First-principles data

At the WC level, AuCa2O2I (space group R-3m, rhombohedral) (biaxial ε∥ = +0.75%, (10-10) plane) shows a calculated Eg^dir of 2.692 eV.
At the r2SCAN level, TiV2Mo2 (space group Cmcm) shows an average QTAIM atomic volume of Ti of 10.3 Å3, an average QTAIM atomic volume of V of 12.3 Å3 and an average QTAIM atomic volume of Mo of 19.4 Å3.
According to r2SCAN, Hg4Se3S (space group Amm2, orthorhombic) has a ΔEf of -0.21 eV/atom.
According to PBEsol with spin–orbit coupling, L12 Pt3Y (space group Pm-3m, cubic) has an electron-phonon interaction constant λel-ph of 0.28, a percentage of the electron-phonon coupling constant λ from the three lowest branches of 42 %, a Tc of 0.00 K, an anisotropic Tc of 0.00 K, a renormalized Sommerfeld coefficient γ0(1 + λep) of 9.9 mJ/(K² mol of formula units) and an electronic density of states N(EF) for both spin directions of 0.82 per eV per atom.